DFT results

compound  space group  functional  result
VPt8  I4/mmm  r²SCAN  volume of the conventional unit cell 269.6 Å³; number of atoms in the cell 18
CuInO₄Sn  Imma  PBEsol  cell volume (28 atoms) 355.5 Å³
Sc2Co3Al9  Cmcm  PBE  unit cell volume (Z = 4) 837.2 Å³
AsBiHf₂Sc₂  Imma  PBEsol  unit cell volume 512.1 Å³; number of formula units Z 4
C₃CrTaZr  Imm2  PBEsol  cell volume (Z = 2) 130.1 Å³
fcc Ir  Fm-3m  vdW-DF2  cell volume V (4 atoms) 62.90 Å³
Br₃CdNa  R3̄  LDA  unit cell volume (hexagonal axes, 30 atoms) 808.9 Å³
FeGa₅Ir₆  Immm  r²SCAN  unit-cell volume (24 atoms) 330.5 Å³; volume per atom 13.77 Å³